Computed values

MgCdSe2 (No. 123) / SevenNet-0 (machine-learned potential) / atomic volume: 23 Å³ per atom